Calculated properties

Calculations on Co2Si(100) [Pnma] deposited on InSe(0001) [R3m], fit 2 with r²SCAN+rVV10 (remark: this method failed a lab check: work of separation) yield a work per unit area to separate the interface into two free surfaces of 1.30 J m-2. With DFT-r2SCAN, we obtain for NaTi2O4 [#227] a calculated density of 3.760 g/cc, an avg. NN distance rNN of 2.034 angstrom, a lattice constant a of 8.643 angstrom and a shortest Ti nearest-neighbor distance of 2.015 angstrom. With r²SCAN+rVV10, we obtain for C6H11N15O6 [#2] a nitrogen 2p occupation number per atom of 3.3 and a normalized first moment of the occupied N 2p projected density of states about the VBM of -5.42 eV. With DFT-r2SCAN, we obtain for Ag2In4Ga [C2/m] an Ag 4d PDOS at EF (states/eV/Ag atom) of 0.056, an In 5s PDOS at EF (states/eV/In atom) of 0.12, an In 5p PDOS at EF (states/eV/In atom) of 0.36, a Ga 4s PDOS at EF (states/eV/Ga atom) of 0.078 and a Ga 4p PDOS at EF (states/eV/Ga atom) of 0.32. Calculations on Zr5Sb [#65] with DFT-r2SCAN yield a volume-normalized absorption cross section of a small nanosphere in water (400–700 nm) of 14 μm²/μm³ and a volume-normalized absorption cross section of a small nanosphere in water (700–1350 nm) of 5.0 μm²/μm³. Calculations on Th3OsH4O4 [#123] with derived from the RPA on the volume (on r²SCAN's orbitals) yield a RPA mass density of 11.08 g/cc. With r²SCAN with HSE06 band edges, we obtain for BeHf on an a-Al2O3 substrate (remark: a learned potential made the glass; doubtful) a Schottky barrier Φp of 4.78 eV. With DFT-r2SCAN, we obtain for Al2O3 [R3m] (+2.4% biaxial strain in the (10-10) plane) an E_strained − E_unstrained of 11.32 meV atom⁻¹ and a mean in-plane stress (negative in compression) of 8.481 GPa.